Calculated properties

Formula	Functional	Shortest distance across the interface [Å]	Interface dipole Δ [eV]
Zr(10-11)/Ba2ZnO3(001), lattice match 3	r²SCAN+rVV10	2.00	1.98